Computed values

When Sc5Ag4Cd [P4/mmm] is calculated with r2SCAN meta-GGA, the conventional cell volume (Z = 1) is 203.8 Å³ and the volume per atom is 20.38 Å³.
We ran r2SCAN meta-GGA on W3O8Cl2 [P6mm] and found that its conventional cell volume (Z = 6) is 1798 Å³.